Simulation summary

orthorhombic HfO$_{2}$ in Pmn2$_{1}$, absolute temperature 300 K | DFT (r2SCAN) | intragrain lattice thermal conductivity along a for a grain size of 100 nm 8.4 W/m-K | b-axis κ$_{ph}$ within one 100 nm crystallite 6.4 W/m-K | κ$_{L}$ ∥ c (within one 100 nm grain) 8.4 W/m-K
tetragonal Pt$_{2}$NiCuAl$_{4}$ in P4mm | DFT (r2SCAN) | DOS within ~0.4 eV of E$_{F}$ 0.306 states/eV per atom